First-principles data

r²SCAN predicts that Fe2CoRuSb8 [P2/m] has a unit-cell volume of 247.9 Å³ and a number of formula units Z of 1.

GGA-PBEsol gives CoNi2Mn [P2/m] a unit-cell volume of 42.68 Å³ and a number of formula units Z of 1.

r²SCAN+U+rVV10 gives Rb4Mg2FeCl11 [Amm2, No. 38] a unit-cell volume (36 atoms) of 986.8 Å³.

SevenNet-0 (machine-learned potential) predicts that ZrFeRu4 [F-43m] has a unit-cell volume of 380.5 Å³ and a number of formula units Z of 4.

r²SCAN predicts that Sc3S4 [I4/mmm, No. 139] has a unit-cell volume (14 atoms) of 275.8 Å³.

PBE0-1/3 predicts that SrCa2PSb [P4mm, No. 99] has a unit-cell volume of 174.2 Å³ and a number of atoms in the cell of 5.

HSE06+D3 gives Mg3OsI8 [P63mc, No. 186] a unit-cell volume (24 atoms) of 736.3 Å³.

GGA-PBEsol gives ordered ZnSe0.25S0.75 [P-43m, No. 215] a unit-cell volume (8 atoms) of 160.0 Å³ and a volume per atom of 20.00 Å³.

vdW-DF2 predicts that Hf3Fe4In [R-3m, No. 166] has a unit-cell volume (hexagonal axes, Z = 3) of 388.6 Å³.

r²SCAN predicts that K2MnRhH6 [Fm-3m] has a unit-cell volume (40 atoms) of 460.0 Å³.

LDA+U predicts that NiPtGeO6 [Cm, No. 8] has a unit-cell volume (Z = 2) of 188.0 Å³ and a volume per atom of 10.45 Å³.

PET-OMAD-S (machine-learned potential) gives BaPb2 [P-3m1, No. 164] a unit-cell volume (3 atoms) of 109.4 Å³ and a volume per atom of 36.46 Å³.

r²SCAN gives BeP2 [P41212] a unit-cell volume (Z = 8) of 394.0 Å³.

MACE-MPA-0 (machine-learned potential) gives Ga3P2Sb [P3m1, No. 156] a unit-cell volume (6 atoms) of 141.7 Å³ and a volume per atom of 23.62 Å³.

GGA-PBEsol gives NaAgIn2S4 [C2, No. 5] a unit-cell volume of 401.3 Å³, a number of formula units Z of 2 and a volume per atom of 25.08 Å³.

HISS predicts that Ag3CeBi2 [P-3m1, No. 164] has a unit-cell volume (6 atoms) of 150.0 Å³.